## gamma-Ti₃O₅
r2SCAN+U results
remark: the magnetic order is undecided
largest atomic moment: 0.61 μB
magnetisation: 0.27 T
lead of parallel spins over the best other order: 1 meV per magnetic atom

## La₂KAsSe₂ (#164)
r2SCAN+rVV10 results
volume: 31.0 Å³ per atom

## CeBaK₂S₄ (#74)
r2SCAN+rVV10 results
hole mass (along b): 1.1 m_e
hole mass (along a): 1.4 m_e
hole mass (along c): 1.4 m_e

## PtY₂GeSi (#12)
DFT-r2SCAN results
electrons per atom (filled shells, Y 4d): 2.1
band centre from the Fermi level (filled shells, Y 4d): -2.63 eV
electrons per atom (filled shells, Pt 5d): 8.9
band centre from the Fermi level (filled shells, Pt 5d): -4.02 eV
electrons per atom (filled shells, Ge 4s): 1.3
band centre from the Fermi level (filled shells, Ge 4s): -8.99 eV

## lithium niobate (11-20)/zirconium triselenide (001) interface
r2SCAN+rVV10 results
work of separation: 0.29 J/m²
shortest distance across: 3.00 Å
interface dipole: 0.72 eV

## NaAc2WO6 (R-3)
DFT-HSE06 results
sizes of the largest moments within atomic spheres (W): 0.41 μB

## Ru₂NiSc₄ (#166)
DFT-r2SCAN results
states at the Fermi level: 0.42 per eV per atom

## FePd8Au2 (C2/m)
r2SCAN with spin–orbit coupling results
orbital moments (spins along b, Au): 0.018 μB